First-principles data

Task: estimate the r²SCAN+rVV10 result for NiAs-type ScTe.
Answer: elastic stiffness constant C11 101 GPa, elastic stiffness constant C12 37.0 GPa, elastic stiffness constant C13 63.1 GPa, elastic stiffness constant C33 116 GPa and elastic stiffness constant C44 66.0 GPa

Q: What does r2SCAN give for Ta4Nb5W (space group P4/mmm)?
A: The elastic stiffness constant C11 is 282 GPa, the elastic stiffness constant C12 is 157 GPa, the elastic stiffness constant C13 is 155 GPa, the elastic stiffness constant C33 is 276 GPa, the elastic stiffness constant C44 is 43.4 GPa and the elastic stiffness constant C66 is 39.6 GPa.

Q: What does r2SCAN give for Cr3Se2S2 (space group C2/m)?
A: The elastic stiffness constant C46 is -2.9 GPa.

Q: What does r2SCAN give for Ca₂LaMg₉ (space group R3̄m)?
A: The elastic stiffness constant C11 is 63.5 GPa, the elastic stiffness constant C12 is 23.0 GPa, the elastic stiffness constant C13 is 18.2 GPa, the elastic stiffness constant C33 is 71.7 GPa, the elastic stiffness constant C44 is 24.5 GPa and the elastic stiffness constant C14 is 4.1 GPa.

Q: What does r2SCAN give for BaCr₂AsO₁₀ (space group P1̄)?
A: The elastic stiffness constant C11 is 51.7 GPa, the elastic stiffness constant C12 is 26.4 GPa, the elastic stiffness constant C13 is 18.5 GPa, the elastic stiffness constant C22 is 80.2 GPa, the elastic stiffness constant C23 is 28.2 GPa and the elastic stiffness constant C33 is 60.1 GPa.

Task: estimate the r2SCAN result for Na₄Sn₃S₈ (space group C2/c).
Answer: elastic stiffness constant C44 12.4 GPa, elastic stiffness constant C55 16.9 GPa, elastic stiffness constant C66 20.6 GPa, elastic stiffness constant C15 4.7 GPa, elastic stiffness constant C25 0.6 GPa and elastic stiffness constant C35 14.4 GPa

Q: What does r2SCAN give for ScTi4N5 (space group Immm)?
A: The elastic stiffness constant C44 is 175 GPa, the elastic stiffness constant C55 is 219 GPa and the elastic stiffness constant C66 is 179 GPa.

Q: What does r2SCAN give for La2Co3 (space group Cmce)?
A: The elastic stiffness constant C44 is 17.9 GPa, the elastic stiffness constant C55 is 27.9 GPa and the elastic stiffness constant C66 is 1.9 GPa.

Task: estimate the r²SCAN+rVV10 result for KAsSe2 (space group Cc).
Answer: elastic stiffness constant C44 5.9 GPa, elastic stiffness constant C55 8.8 GPa, elastic stiffness constant C66 11.0 GPa, elastic stiffness constant C15 2.2 GPa, elastic stiffness constant C25 1.7 GPa and elastic stiffness constant C35 3.7 GPa

Task: estimate the r²SCAN+rVV10 result for TaS5 (space group P21/m).
Answer: elastic stiffness constant C44 3.2 GPa, elastic stiffness constant C55 12.4 GPa, elastic stiffness constant C66 36.0 GPa, elastic stiffness constant C15 -0.7 GPa, elastic stiffness constant C25 0.5 GPa and elastic stiffness constant C35 0.0 GPa

Task: estimate the r²SCAN+rVV10 result for BaLaCuTe3 (space group Pnma).
Answer: elastic stiffness constant C44 30.1 GPa, elastic stiffness constant C55 12.4 GPa and elastic stiffness constant C66 21.9 GPa

Task: estimate the r²SCAN+rVV10 result for C6H7N3OS (space group P-1).
Answer: elastic stiffness constant C11 17.6 GPa, elastic stiffness constant C12 12.3 GPa, elastic stiffness constant C13 6.8 GPa, elastic stiffness constant C22 100 GPa, elastic stiffness constant C23 15.5 GPa and elastic stiffness constant C33 30.6 GPa

Q: What does r2SCAN give for La₂ScVS₆ (space group P2₁/c)?
A: The elastic stiffness constant C44 is 53.1 GPa, the elastic stiffness constant C55 is 33.8 GPa, the elastic stiffness constant C66 is 33.9 GPa, the elastic stiffness constant C15 is 2.5 GPa, the elastic stiffness constant C25 is -3.0 GPa and the elastic stiffness constant C35 is -4.1 GPa.

Q: What does r2SCAN give for La₃RhGa (space group C2/m)?
A: The elastic stiffness constant C11 is 64.6 GPa, the elastic stiffness constant C12 is 25.6 GPa, the elastic stiffness constant C13 is 37.6 GPa, the elastic stiffness constant C22 is 89.3 GPa, the elastic stiffness constant C23 is 32.4 GPa and the elastic stiffness constant C33 is 59.6 GPa.

Q: What does r²SCAN+rVV10 give for C₁₁H₁₄OS (space group P1̄)?
A: The elastic stiffness constant C44 is 5.9 GPa, the elastic stiffness constant C55 is 1.9 GPa, the elastic stiffness constant C66 is 1.3 GPa, the elastic stiffness constant C14 is -0.9 GPa, the elastic stiffness constant C15 is -0.9 GPa and the elastic stiffness constant C16 is 0.4 GPa.

Task: estimate the r2SCAN result for BiMgO₃ (space group P2₁/c).
Answer: elastic stiffness constant C46 -10.7 GPa